ClI2InPb [Cmcm, #63]
functional: r2SCAN+rVV10
E_f: -0.84 eV atom⁻¹

PtSSe [P3m1, #156]
functional: r2SCAN + SOC
remark: The undoped crystal's own electrons and holes change the coefficient by 10 μV/K or more up to 10¹⁸ per cm³ at 300 K, up to 10¹⁹ at 600 K and up to 10²⁰ at 900 K, and the second set's often at heavier doping and lower temperature too. Those values, of which some even have their sign reversed, hang on the gap, and on giving electrons and holes the same relaxation time. r2SCAN usually makes a gap too narrow. HSE06 gives these bands a gap of 0.58 eV
relaxation-time-normalized electrical conductivity of the undoped crystal parallel to the a axis at 300 K: 0.014 ×10¹⁸ per Ω m s
relaxation-time-normalized electrical conductivity of the undoped crystal parallel to the a axis at 600 K: 0.69 ×10¹⁸ per Ω m s
relaxation-time-normalized electrical conductivity of the undoped crystal parallel to the a axis at 900 K: 3.7 ×10¹⁸ per Ω m s
σc/τ (undoped, 300 K): 0.023 ×10¹⁸ per Ω m s
σc/τ (undoped, 600 K): 0.92 ×10¹⁸ per Ω m s
σc/τ (undoped, 900 K): 4.2 ×10¹⁸ per Ω m s

Cu6Se8TiV [F-43m, #216]
functional: r²SCAN
total magnetic moment per atom: 0.00 Bohr magnetons per atom

Ga3Pt4Sr2Zr [P-4m2, #115]
functional: r²SCAN
4d orbital population per Zr atom (occupied states): 3.0
occupied Zr 4d band centre relative to EF: -2.71 eV
5d orbital population per Pt atom (occupied states): 9.0
occupied Pt 5d band centre relative to EF: -3.68 eV
4s orbital population per Ga atom (occupied states): 1.3
occupied Ga 4s band centre relative to EF: -6.83 eV